Formula  Space group  System  Functional  Remark  Result
Cu₆LuSe₈  Fm3̄m  -  PBEsol+DMFT  -  electronic heat capacity coefficient 8.62 mJ/(mol K²)
AuNi₂Hf₂  P4/mbm  biaxial ε∥ = -3%, (100) plane  PBEsol+DMFT  -  electronic heat capacity coefficient 5.635 mJ/(mol K²)
Sn₄Pd₂EuNa  Amm2  -  r2SCAN meta-GGA  -  ΔE_hull 0.0 meV per atom; E_coh 3.64 eV per atom; electronic density of states at the Fermi level N(EF) 0.43 per eV per atom; band value of the electronic specific heat coefficient 8.16 mJ/(mol K²); density 7.67 g cm⁻³; formation energy per atom including spin-orbit coupling -0.573 eV per atom
Ca₂AsI  R3̄m  -  DFT (PBEsol)  -  S at 298.15 K 158.72 J/(mol K)
Ru₅CoNb₆  C2/m  -  r2SCAN meta-GGA  -  ΔE_hull 59 meV per atom; E_coh 6.45 eV per atom; electronic density of states at the Fermi level N(EF) 0.87 per eV per atom; band value of the electronic specific heat coefficient 24.6 mJ/(mol K²); density 9.97 g cm⁻³
amorphous Si58Al33Sr9 oxynitride with 27% N  -  -  r²SCAN+rVV10  a learned potential made the glass  lattice vibrational entropy at room temperature 1.66 k_B per atom; zero-point vibrational energy 98.4 meV per atom
La5CdSi2  I4/mcm  -  r2SCAN meta-GGA  -  ΔE_hull 14 meV per atom; E_coh 4.29 eV per atom; electronic density of states at the Fermi level N(EF) 0.88 per eV per atom; band value of the electronic specific heat coefficient 16.56 mJ/(mol K²); density 5.87 g cm⁻³
Cu₂SrLi₂As₂  R3̄m  -  r2SCAN meta-GGA  -  ΔE_hull 0.0 meV per atom; E_coh 3.40 eV per atom; electronic density of states at the Fermi level N(EF) 0.11 per eV per atom; band value of the electronic specific heat coefficient 1.75 mJ/(mol K²); density 5.04 g cm⁻³
CrAg₂Rb₃F₉  P3̄m1  -  r²SCAN+U  -  ΔE_hull 17 meV per atom; electronic density of states at the Fermi level N(EF) 0.19 per eV per atom; band value of the electronic specific heat coefficient 6.8 mJ/(mol K²); density 4.77 g cm⁻³
Fe₂YGe₂(100) surface  I4/mmm  slab thickness = 5.9 Å  PBEsol+DMFT  -  electronic heat capacity coefficient 52.65 mJ/(mol K²)
BiGa₅  Cmmm  -  r2SCAN meta-GGA  -  ΔE_hull 195 meV per atom; E_coh 2.56 eV per atom; electronic density of states at the Fermi level N(EF) 0.38 per eV per atom; band value of the electronic specific heat coefficient 5.34 mJ/(mol K²); density 7.34 g cm⁻³; formation energy per atom including spin-orbit coupling 0.196 eV per atom
SnNb₂  Fmmm  -  PBEsol+DMFT  -  electronic heat capacity coefficient 3.855 mJ/(mol K²)